Computed values

r²SCAN gives orthorhombic Zr2PtSi2 (zirconium platinum silicide) (Immm) a unit cell volume (10 atoms) of 169.2 Å³ and a volume per atom of 16.92 Å³.